- K5NbO5 (C2/c): r2SCAN shifted to the HSE06 gap refractive index at 589 nm for light polarized at 45° to a 1.75, b-axis refractive index at 589 nm 1.75, refractive index n for 589 nm light polarised at 27° to the c axis 1.79
- Ba5Ru2O9Cl2 (P63/mmc): r2SCAN shifted to the HSE06 gap ordinary index n$_{o}$ at 589 nm (E ⊥ c) 2.06, RI at 589 nm (along c) 2.07